First-principles data

When Bi3AsTe6 [Pm] is calculated with DFT-r2SCAN, the magnetic moment is 0.00 μB/formula unit.

When tetragonal Ca4Mg2OsO4 [I4/mmm, No. 139] is calculated with r2SCAN+rVV10 (remark: the magnetic order is undecided), the magnetic moment is 0.2 μB/formula unit.

When Sc3VO6 [Ia-3] is calculated with DFT-r2SCAN (remark: the magnetic order is undecided), the magnetic moment is 0.00 μB/formula unit.

When orthorhombic SrY2IrPt [Pmmn, No. 59] is calculated with r2SCAN+rVV10, the magnetic moment is 0.00 μB/formula unit.

When orthorhombic Ti6NbSb [Amm2, No. 38] is calculated with DFT-r2SCAN, the magnetic moment is 0.00 μB/formula unit.

We ran DFT-r2SCAN on tetragonal Ni3Ge [I4/mmm, No. 139] and found that its magnetic moment is 0.00 μB/formula unit.

When KNb2O5 [I41/amd] is calculated with DFT-r2SCAN, the magnetic moment is 0.00 μB/formula unit.

We ran DFT-r2SCAN on KTiCd5 [P21/m] and found that its magnetic moment is 0.00 μB/formula unit.

We ran DFT-r2SCAN on hexagonal Ag3ZnO2 [P63/mmc, No. 194] and found that its magnetic moment is 0.00 μB/formula unit.

We ran PBEsol+U on cubic Nd3BaN [Pm-3m, No. 221] (remark: another spin order may be lower) and found that its magnetic moment is 9.74 μB/formula unit.

We ran r2SCAN+rVV10 on rhombohedral Zr2Te3 [R-3, No. 148] and found that its magnetic moment is 0.00 μB/formula unit.

We ran DFT-r2SCAN on cubic RbKTa2O6 [Fm-3m, No. 225] and found that its magnetic moment is 0.00 μB/formula unit.